formula, case, theory, computed band gap E_g [eV]
lautite (CuAsS), "(100) slab, slab thickness = 11.3 Å", DFT (LDA), 0.24